Calculated properties

compound; symmetry; case; functional; remark; result; experimental value
Sc5Rh4Pd; P4/mmm; -; r2SCAN; -; "average Bader volume of Sc 10.2 Å³; average Bader volume of Rh 23.3 Å³; average Bader volume of Pd 23.6 Å³"; -
PtW on amorphous Al2O3; -; -; r²SCAN with HSE06 band edges; "a learned potential made the glass; doubtful"; hole Schottky barrier 3.676 eV; -
NdYbS3; Cmcm; 300 K; r2SCAN; -; "cutoff frequency for 50% of the phonon heat transport in 100 nm grains 65 cm⁻¹; cutoff frequency for 90% of the phonon heat transport in 100 nm grains 144 cm⁻¹"; -
Sc3TaN4; P2/c; -; r²SCAN, with independent particles; -; "film k at 365 nm 0.63; film refractive index at 365 nm 2.17"; -
MgTiN2; R-3m; titanium vacancy (VTi), at the allowed chemical potentials that minimize its formation energy; r²SCAN with HSE06 band edges; By its imaginary polar vibration the perfect crystal would distort at 0 K, and these numbers are for the undistorted form; "ΔEf(q = +2) with the Fermi energy at the VBM 5.44 eV; ΔEf(q = +1) with the Fermi energy at the VBM 6.36 eV; ΔEf(q = -4) with the Fermi energy at the VBM 8.01 eV"; -
TaAuAg; -; thin (110)-oriented layer, approximately 8 Å thick, with Cd on the outermost Ag sites; PBEsol; -; DOS near EF (about ±0.2 eV) 0.461 states/eV per atom; -
scheelite-type CaWO4; -; calcium vacancy diffusion, ion charge: 2, path: the easiest that leads in all three directions; r²SCAN on a learned potential's paths; -; 3D migration barrier 2.04 eV; -
IrCo2Al; P4/mmm; (110) facet, film thickness 7.4 Å; r2SCAN; -; net magnetization 1.01 μB/atom; -
Cs2NaTiF6; C2/m; -; r²SCAN+U; -; "E_above_hull 0.0 meV per atom; crystal density 4.33 g/cc"; -
MgVF6; P4/mmm; 33% unlike-species pairs, P4/mmm ordering; HSE06; -; largest on-site spin moment 1.003 μB; -
orthorhombic MoP2(111) on fluorite-type NiSi2(111); -; -; r²SCAN+rVV10; -; "work of separation 1.86 J m⁻²; shortest nearest-neighbour distance across the interface 2.23 angstrom; work function of MoP2 minus that of NiSi2 0.20 eV"; -
LaTiO3; R-3c; -; r²SCAN+U; -; "DOS effective mass md* of the conduction band 2.4 m_e; Nc at 300 K 9.3e+19 per cm³; energy offset of the next same-spin conduction band 0.00 eV; effective mass (holes) 5.9 m_e; hole density-of-states effective mass 11 m_e; hole effective density of states (Nv) at 300 K 9.3e+20 per cm³"; -
(XeF2)(IF5); I4/m; -; r²SCAN+rVV10; -; "E_above_hull 0.0 meV per atom; E_coh 2.26 eV per atom; crystal density 4.38 g/cc; ΔHf (incl. SOC) -1.403 eV per atom"; density 4.05 g/cm³ (single crystal, X-ray density, X-ray diffraction)
Sr2PbO4; I4/mmm; same cell size and shape as Sr2GeO4; PBEsol; -; "lowest zone-centre optic mode frequency (negative when imaginary) -109.5 cm⁻¹; average electronic part of the relative permittivity 4.348; directionally averaged long-wavelength refractive index 2.085; optical birefringence (extraordinary minus ordinary) 0.034"; -
HgZn3S4; Pmn21; -; r2SCAN; signs depend on the cell's orientation; "purely electronic Pockels coefficient r33 -2.33 pm/V; purely electronic Pockels coefficient r13 1.13 pm/V; purely electronic Pockels coefficient r51 1.10 pm/V; purely electronic Pockels coefficient r23 1.00 pm/V; purely electronic Pockels coefficient r42 0.97 pm/V"; -
Sc6Ge2AsSe3; C2/m; -; r2SCAN; -; V/N 20.8 A^3/atom; -
a-B0.389C0.284N0.326:H (5 at.% H, ρ = 2.925 g/cm³); -; -; r²SCAN+rVV10; "a learned potential made the glass; the glass is under strong stress"; "average Z*(B) 1.97 e; average Z*(C) -0.33 e; average Z*(H) 0.27 e; average Z*(N) -2.13 e"; -
Y3Rh4Zn; R-3m; -; r2SCAN; -; "unscreened free-carrier plasma energy ħω_p 4.59 eV; lowest plasmon excitation energy 12.00 eV; Q_LSP (−ε′/ε″) at 633 nm 0.33; total solar absorptance of an opaque surface 42 %; visible light transmission (VLT) through a 10 nm film 37 %; energy width ΔE of the hyperbolic window 0.00 eV"; -
Pr2NiZrO6; P2_1/c; -; HSE06; 4f levels left out; theoretical energy gap 5.21 eV; -
FeCo3; Immm; -; r2SCAN; -; "average Bader volume of Fe 10.7 Å³; average Bader volume of Co 11.3 Å³"; -
ordered GeSe1.5S0.5; Cm; conduction electrons; r²SCAN + spin-orbit coupling; -; "absolute Seebeck coefficient S(T = 300 K) at doping level N = 1e+18 cm⁻³ -411 uV/K; absolute Seebeck coefficient S(T = 300 K) at doping level N = 1e+19 cm⁻³ -220 uV/K; absolute Seebeck coefficient S(T = 300 K) at doping level N = 1e+20 cm⁻³ -73 uV/K"; -
La6PTe3S2; C2/m; -; r²SCAN+rVV10; -; "orbital-resolved DOS at EF for La 5d (eV⁻¹ per La atom) 0.56; orbital-resolved DOS at EF for La 4f (eV⁻¹ per La atom) 0.10; orbital-resolved DOS at EF for P 3p (eV⁻¹ per P atom) 0.049; orbital-resolved DOS at EF for Te 5s (eV⁻¹ per Te atom) 0.002; orbital-resolved DOS at EF for Te 5p (eV⁻¹ per Te atom) 0.058; orbital-resolved DOS at EF for S 3p (eV⁻¹ per S atom) 0.032"; -
GdNb2O6; P-1; -; r2SCAN; -; "principal EFG component Vzz at the Gd site 16.6 ×10²¹ V/m²; asymmetry parameter of the electric field gradient at Gd 0.76; Gd quadrupolar coupling constant CQ (absolute value) 510 MHz; Gd NQR frequency ν_NQR (highest line) 278 MHz"; -
Zr3Ru2; P4/mmm; -; r2SCAN; -; "interband contribution to ε2 at 3 eV 18; interband contribution to ε2 at 5 eV 12"; -
ZrTaN3; Ibca; -; r2SCAN; -; B0 258 GPa; -
HoAgTe2; P-421m; -; HSEsol; 4f levels left out; theoretical energy gap 1.41 eV; -
ordered K0.5Na0.5MgBi; P4mm; -; B3LYP; -; theoretical energy gap 1.09 eV; -
CdIn4P4Se; R3m; oxygen dopant on a phosphorus site (OP), on the 3a site, fractional coordinates 0, 0, 0.05; r²SCAN+rVV10 with HSE06 band edges; -; "donor level (+/0) above Ev 1.16 eV; donor level (+/0) below Ec 0.09 eV"; -
LiNbO3-type ZnSnO3; -; aluminum dopant on a zinc site (AlZn); r²SCAN with HSE06 band edges; further charges may be stable; "donor level (+/0) above Ev 3.13 eV; donor level (+/0) below Ec 0.01 eV"; -
Ba2SrSn2Sb4; C2/m; -; r²SCAN+rVV10; -; stiffness coefficient c46 -3.5 GPa; -
Y2MnSnO6; R3; at 300 K; r²SCAN+U; -; "median phonon mean free path for heat conduction 57 nm; median speed of heat-carrying phonons 3.0 km/s; median lifetime of heat-carrying phonons 15 ps"; -
TiVB6; Cm; -; LDA; -; DOS near EF (about ±0.2 eV) 0.228 states/eV per atom; -